Sc₂MoC₂N [P-3m1, No. 164]
functional: PBEsol with the coupling to phonons
Sommerfeld coefficient γ: 10.83 mJ/(mol K²)